First-principles data

Within r²SCAN, Pt3CaB [#187] is found to have a ⟨V_Bader⟩(Ca) of 11.9 Å^3, a ⟨V_Bader⟩(Pt) of 19.8 Å^3 and a ⟨V_Bader⟩(B) of 6.2 Å^3.
Fe4VZr3 [#123] was studied in r²SCAN, where its ⟨V_Bader⟩(Zr) equals 14.6 Å^3, its ⟨V_Bader⟩(V) equals 12.1 Å^3 and its ⟨V_Bader⟩(Fe) equals 17.6 Å^3.
Al6Hf6N [#227] was studied in r²SCAN, where its ⟨V_Bader⟩(Hf) equals 17.0 Å^3, its ⟨V_Bader⟩(Al) equals 18.1 Å^3 and its ⟨V_Bader⟩(N) equals 12.3 Å^3.
Within r²SCAN, GaTi5Te2 [#140] is found to have a ⟨V_Bader⟩(Ti) of 12.7 Å^3, a ⟨V_Bader⟩(Ga) of 20.5 Å^3 and a ⟨V_Bader⟩(Te) of 28.2 Å^3.
ZrAg2 [Cmcm] was studied in r²SCAN, where its ⟨V_Bader⟩(Zr) equals 15.8 Å^3 and its ⟨V_Bader⟩(Ag) equals 20.3 Å^3.
RuRh2Ba3O9 [#160] was studied in r²SCAN, where its ⟨V_Bader⟩(Ba) equals 22.3 Å^3, its ⟨V_Bader⟩(Rh) equals 10.7 Å^3, its ⟨V_Bader⟩(Ru) equals 9.7 Å^3 and its ⟨V_Bader⟩(O) equals 12.2 Å^3.
Within r²SCAN, AuCuCa2 [#38] is found to have a ⟨V_Bader⟩(Ca) of 15.6 Å^3, a ⟨V_Bader⟩(Cu) of 29.6 Å^3 and a ⟨V_Bader⟩(Au) of 37.2 Å^3.
Within r²SCAN, Eu2GeMoO8 [#82] is found to have a ⟨V_Bader⟩(Eu) of 14.3 Å^3, a ⟨V_Bader⟩(Ge) of 7.3 Å^3, a ⟨V_Bader⟩(Mo) of 9.4 Å^3 and a ⟨V_Bader⟩(O) of 13.0 Å^3.